r2SCAN predicts that MnLiN in F-43m, cubic has a calculated band-gap energy of 1.3 eV.